Computed values

We ran r2SCAN meta-GGA on calcium titanate (CaTiO3) in R-3, #148 and found that its volume of the conventional unit cell (hexagonal axes) is 363.0 Å³ and its number of formula units Z is 6.
When Y3Sc3FeSb2 (yttrium scandium iron antimonide) in Amm2, #38 is calculated with DFT-LDA, the volume of the unit cell (Z = 2) is 409.3 Å³.